{"compound": "Ga6Ba4As12Te", "space_group": "I-43m, cubic", "method": "r2SCAN+rVV10", "volume of the conventional unit cell (Z = 2) [Å³]": 1136}
{"compound": "oldhamite (CaS)", "method": "DFT-PBEsol", "volume of the conventional unit cell [Å³]": 179.3, "number of atoms in the cell": 8}
{"compound": "ZrAl3-type Pd3In", "space_group": "I4/mmm", "method": "PET-OMat-S (machine-learned potential)", "volume of the conventional unit cell (16 atoms) [Å³]": 263.0, "volume per atom [Å³]": 16.43}
{"compound": "CoZn4O5", "space_group": "P3m1, trigonal", "method": "r2SCAN+U", "volume of the conventional unit cell [Å³]": 236.8, "number of formula units Z": 2, "volume per atom [Å³]": 11.84}
{"compound": "ScBiGe2Te6", "space_group": "R3, rhombohedral", "method": "r2SCAN+rVV10", "volume of the conventional unit cell (hexagonal axes, Z = 3) [Å³]": 977.1}
{"compound": "BaGe3", "space_group": "P6_3/mmc, hexagonal", "method": "DFT-PBEsol", "volume of the conventional unit cell [Å³]": 200.0, "number of formula units Z": 2}
{"compound": "Ta2HfGe2", "space_group": "P4/mbm, tetragonal", "method": "DFT-r2SCAN", "volume of the conventional unit cell (Z = 2) [Å³]": 170.8}
{"compound": "Ni4Mn2NbTiSb4", "space_group": "I-4, tetragonal", "method": "DFT-r2SCAN", "volume of the conventional unit cell [Å³]": 419.0, "number of formula units Z": 2}
{"compound": "In3C2", "space_group": "R-3m, rhombohedral", "method": "PET-OMAD-S (machine-learned potential)", "volume of the conventional unit cell (hexagonal axes) [Å³]": 240.4, "number of formula units Z": 3, "volume per atom [Å³]": 16.03}
{"compound": "Ni2MnV", "space_group": "I4/mmm, tetragonal", "method": "r2SCAN+rVV10", "remark": "doubtful", "volume of the conventional unit cell [Å³]": 92.18, "number of atoms in the cell": 8}
{"compound": "zinc-blende GaSb", "space_group": "F-43m, cubic", "method": "PBE+D3", "volume of the conventional unit cell [Å³]": 234.8, "number of atoms in the cell": 8, "volume per atom [Å³]": 29.35}
{"compound": "Hf5Zn2Al", "space_group": "Fmmm", "method": "DFT-HSE06", "volume of the conventional unit cell [Å³]": 621.1, "number of atoms in the cell": 32, "volume per atom [Å³]": 19.41}
{"compound": "ScNiLiS3", "space_group": "P6_322, hexagonal", "method": "r2SCAN+rVV10", "volume of the conventional unit cell [Å³]": 197.3, "number of formula units Z": 2, "volume per atom [Å³]": 16.44}
{"compound": "GeSi2O6", "space_group": "C2, monoclinic", "method": "rigid-ion Morse (force field)", "volume of the conventional unit cell [Å³]": 247.2, "number of formula units Z": 2, "volume per atom [Å³]": 13.74}
{"compound": "ZnSe", "space_group": "P4_2/mnm, tetragonal", "method": "vdW-DF3-opt2", "volume of the conventional unit cell [Å³]": 189.7, "number of atoms in the cell": 8, "volume per atom [Å³]": 23.72}
{"compound": "NiPd4", "space_group": "I4/m, tetragonal", "method": "SevenNet-l3i5 (machine-learned potential)", "volume of the conventional unit cell (10 atoms) [Å³]": 146.4}
{"compound": "AgY4Mg3", "space_group": "P4/mmm, tetragonal", "method": "PET-OMat-S (machine-learned potential)", "volume of the conventional unit cell (8 atoms) [Å³]": 211.8}
{"compound": "Cu10ZrLa", "space_group": "Pmmm, orthorhombic", "method": "DFT-r2SCAN", "volume of the conventional unit cell [Å³]": 174.7, "number of atoms in the cell": 12}
{"compound": "InKPI", "space_group": "R3m, rhombohedral", "method": "DFT-PBEsol", "volume of the conventional unit cell (hexagonal axes) [Å³]": 360.6, "number of atoms in the cell": 12}
{"compound": "BiLiRb2", "space_group": "Cmcm, orthorhombic", "method": "SG4", "volume of the conventional unit cell (Z = 4) [Å³]": 648.6}
{"compound": "KLaZr2O6", "space_group": "I-42m", "method": "DFT-r2SCAN", "volume of the conventional unit cell [Å³]": 277.8, "number of atoms in the cell": 20, "volume per atom [Å³]": 13.89}
{"compound": "ordered In0.5Ga0.5P", "space_group": "P3m1, trigonal", "method": "DFT (LDA)", "volume of the conventional unit cell [Å³]": 89.13, "number of atoms in the cell": 4}
{"compound": "NaNO2", "space_group": "Imm2, orthorhombic", "method": "RPBE", "volume of the conventional unit cell [Å³]": 123.2, "number of formula units Z": 2, "volume per atom [Å³]": 15.40}
{"compound": "AlWC2", "space_group": "P3m1, trigonal", "method": "TM", "volume of the conventional unit cell (Z = 1) [Å³]": 49.87}
{"compound": "PuTe", "space_group": "Fm-3m, cubic", "method": "r2SCAN+rVV10", "volume of the conventional unit cell [Å³]": 249.2, "number of atoms in the cell": 8, "volume per atom [Å³]": 31.15}
{"compound": "V2CO", "space_group": "I4_1/amd, tetragonal", "method": "HISS", "volume of the conventional unit cell (Z = 4) [Å³]": 143.8, "volume per atom [Å³]": 8.989}
{"compound": "GaIn2AsP2", "space_group": "Cc, monoclinic", "method": "DFT-PBEsol", "volume of the conventional unit cell (24 atoms) [Å³]": 583.4}
{"compound": "Al3AsSb2", "space_group": "Imm2, orthorhombic", "method": "DFT-PBE", "volume of the conventional unit cell (Z = 2) [Å³]": 334.3, "volume per atom [Å³]": 27.86}
{"compound": "BiInBa2O", "space_group": "P2_1/m, monoclinic", "method": "r2SCAN+rVV10", "volume of the conventional unit cell (Z = 2) [Å³]": 328.3}
{"compound": "ZrNF", "space_group": "P21/c", "method": "DFT-PBEsol", "volume of the conventional unit cell (12 atoms) [Å³]": 149.9}
{"compound": "NbLuRa2O6", "space_group": "Fm-3m, cubic", "method": "PBE0", "volume of the conventional unit cell (40 atoms) [Å³]": 604.8}
{"compound": "fcc Ir", "space_group": "Fm-3m", "method": "DFT-PBE", "volume of the conventional unit cell [Å³]": 57.51, "number of atoms in the cell": 4}